{"formula": "monoclinic C14H14O2S2", "sg": "C2/c", "xc": "r2SCAN+rVV10", "E_hull [meV/atom]": 178, "energy of cohesion [eV atom⁻¹]": 4.89, "theoretical density [g/cc]": 1.51}
{"formula": "hexagonal HgCs6S4", "sg": "P6_3mc", "xc": "r2SCAN+rVV10", "E_hull [meV/atom]": 0.0, "energy of cohesion [eV atom⁻¹]": 2.80, "theoretical density [g/cc]": 4.53, "ΔEf with SOC [eV atom⁻¹]": -1.190}
{"formula": "C6H8CdCl2N2", "sg": "P21/m", "xc": "r2SCAN+rVV10", "E_hull [meV/atom]": 137, "energy of cohesion [eV atom⁻¹]": 4.46, "theoretical density [g/cc]": 2.24}
{"formula": "hexagonal AgRbSeO4", "sg": "P6_3", "xc": "DFT-r2SCAN", "E_hull [meV/atom]": 19, "energy of cohesion [eV atom⁻¹]": 3.53, "theoretical density [g/cc]": 4.24}
{"formula": "monoclinic Mn5Li6SbO12", "sg": "C2", "xc": "r2SCAN+U", "E_hull [meV/atom]": 57, "theoretical density [g/cc]": 4.18, "ΔEf with SOC [eV atom⁻¹]": -2.060}
{"formula": "triclinic C24H26Cd2N4O10", "sg": "P-1", "xc": "r2SCAN+rVV10", "E_hull [meV/atom]": 116, "energy of cohesion [eV atom⁻¹]": 4.92, "theoretical density [g/cc]": 2.03}
{"formula": "orthorhombic VZnFrF6", "sg": "Imma", "xc": "r2SCAN+U", "E_hull [meV/atom]": 0.0, "theoretical density [g/cc]": 5.24, "ΔEf with SOC [eV atom⁻¹]": -3.026}
{"formula": "orthorhombic MnSrBaTe3", "sg": "Pnma", "xc": "r2SCAN+rVV10", "E_hull [meV/atom]": 23, "energy of cohesion [eV atom⁻¹]": 4.08, "theoretical density [g/cc]": 5.28, "ΔEf with SOC [eV atom⁻¹]": -1.552}
{"formula": "orthorhombic Ca3C3Br2", "sg": "Cmcm", "xc": "DFT-r2SCAN", "E_hull [meV/atom]": 0.0, "energy of cohesion [eV atom⁻¹]": 5.03, "theoretical density [g/cc]": 3.29}
{"formula": "Na3BP2O8", "sg": "C2/c", "xc": "DFT-r2SCAN", "E_hull [meV/atom]": 0.0, "energy of cohesion [eV atom⁻¹]": 5.25, "theoretical density [g/cc]": 2.74, "measured": "density 2.72 g/cm³ (monoclinic, X-ray density)"}
{"formula": "orthorhombic LuBaLiO3", "sg": "Cmcm", "xc": "DFT-r2SCAN", "E_hull [meV/atom]": 0.0, "energy of cohesion [eV atom⁻¹]": 5.81, "theoretical density [g/cc]": 7.22}
{"formula": "triclinic Ti4KCl11", "sg": "P1", "xc": "r2SCAN+U", "E_hull [meV/atom]": 0.0, "theoretical density [g/cc]": 2.51}
{"formula": "monoclinic SrLiCsI4", "sg": "P2_1/m", "xc": "r2SCAN+rVV10", "E_hull [meV/atom]": 21, "energy of cohesion [eV atom⁻¹]": 3.18, "theoretical density [g/cc]": 4.22, "ΔEf with SOC [eV atom⁻¹]": -1.717}
{"formula": "KCe2N3", "sg": "P63/mmc", "xc": "DFT-r2SCAN", "E_hull [meV/atom]": 0.0, "energy of cohesion [eV atom⁻¹]": 5.14, "theoretical density [g/cc]": 5.69}
{"formula": "monoclinic Sn2Cr3Mn3O16", "sg": "Cm", "xc": "r2SCAN+U", "E_hull [meV/atom]": 118, "theoretical density [g/cc]": 5.06, "ΔEf with SOC [eV atom⁻¹]": -1.843}
{"formula": "monoclinic BeKRbBr4", "sg": "P2_1/m", "xc": "r2SCAN+rVV10", "E_hull [meV/atom]": 0.0, "energy of cohesion [eV atom⁻¹]": 3.34, "theoretical density [g/cc]": 3.52}
{"formula": "triclinic PuCrSr2O6", "sg": "P-1", "xc": "r2SCAN+U", "E_hull [meV/atom]": 5, "theoretical density [g/cc]": 7.07, "ΔEf with SOC [eV atom⁻¹]": -3.105}
{"formula": "V3AsTe3", "sg": "P63/m", "xc": "DFT-r2SCAN", "E_hull [meV/atom]": 38, "energy of cohesion [eV atom⁻¹]": 3.95, "theoretical density [g/cc]": 5.96, "ΔEf with SOC [eV atom⁻¹]": -0.559}
{"formula": "α-oxalic acid (C2H2O4)", "xc": "r2SCAN+rVV10", "E_hull [meV/atom]": 95, "energy of cohesion [eV atom⁻¹]": 5.02, "theoretical density [g/cc]": 2.08}
{"formula": "NpHICl", "sg": "R3m", "xc": "r2SCAN+rVV10", "E_hull [meV/atom]": 2, "energy of cohesion [eV atom⁻¹]": 4.06, "theoretical density [g/cc]": 6.75, "ΔEf with SOC [eV atom⁻¹]": -1.496}
{"formula": "monoclinic ReCa2NaO6", "sg": "P2_1/c", "xc": "DFT-r2SCAN", "E_hull [meV/atom]": 0.0, "energy of cohesion [eV atom⁻¹]": 5.51, "theoretical density [g/cc]": 5.15, "ΔEf with SOC [eV atom⁻¹]": -2.518}
{"formula": "triclinic AgBi6O20P4", "sg": "P-1", "xc": "DFT-r2SCAN", "E_hull [meV/atom]": 0.0, "energy of cohesion [eV atom⁻¹]": 4.65, "theoretical density [g/cc]": 7.13, "ΔEf with SOC [eV atom⁻¹]": -1.750}
{"formula": "cubic Mg3Ge6Sb8", "sg": "P4_332", "xc": "r2SCAN+rVV10", "E_hull [meV/atom]": 56, "energy of cohesion [eV atom⁻¹]": 3.16, "theoretical density [g/cc]": 4.89, "ΔEf with SOC [eV atom⁻¹]": -0.088}
{"formula": "rhombohedral Zn4CdSe5", "sg": "R3m", "xc": "DFT-r2SCAN", "E_hull [meV/atom]": 17, "energy of cohesion [eV atom⁻¹]": 2.78, "theoretical density [g/cc]": 5.35}
{"formula": "cubic Pa6NCl15", "sg": "Im-3m", "xc": "r2SCAN+rVV10", "E_hull [meV/atom]": 106, "energy of cohesion [eV atom⁻¹]": 5.04, "theoretical density [g/cc]": 5.55, "ΔEf with SOC [eV atom⁻¹]": -2.055}
{"formula": "monoclinic Al2InN3", "sg": "Cc", "xc": "DFT-r2SCAN", "E_hull [meV/atom]": 50, "energy of cohesion [eV atom⁻¹]": 5.06, "theoretical density [g/cc]": 4.90}
{"formula": "monoclinic NpPO4Cl", "sg": "C2/m", "xc": "r2SCAN+U", "E_hull [meV/atom]": 0.0, "theoretical density [g/cc]": 5.79}
{"formula": "UO2(NO3)2·6H2O", "sg": "Cmc21", "xc": "r2SCAN+rVV10", "E_hull [meV/atom]": 0.0, "energy of cohesion [eV atom⁻¹]": 4.08, "theoretical density [g/cc]": 3.02, "ΔEf with SOC [eV atom⁻¹]": -1.207, "measured": "density 2.807 g/cm³, formation enthalpy -3197.8 kJ/mol for UO2(NO3)2(H2O)6, or -1.1429 eV/atom (298 K)"}
{"formula": "monoclinic K2(HCO3)F·H2O", "sg": "P2_1/m", "xc": "DFT-r2SCAN", "E_hull [meV/atom]": 0.0, "energy of cohesion [eV atom⁻¹]": 4.31, "theoretical density [g/cc]": 2.10}
{"formula": "monoclinic YAgI4O12", "sg": "Cc", "xc": "r2SCAN+rVV10", "E_hull [meV/atom]": 0.0, "energy of cohesion [eV atom⁻¹]": 3.56, "theoretical density [g/cc]": 5.55, "ΔEf with SOC [eV atom⁻¹]": -0.902}
{"formula": "triclinic TlKF3", "sg": "P-1", "xc": "DFT-r2SCAN", "E_hull [meV/atom]": 39, "energy of cohesion [eV atom⁻¹]": 3.53, "theoretical density [g/cc]": 5.12, "ΔEf with SOC [eV atom⁻¹]": -2.382}
{"formula": "monoclinic NiLi2P4O12", "sg": "Cc", "xc": "r2SCAN+U", "E_hull [meV/atom]": 21, "theoretical density [g/cc]": 2.65}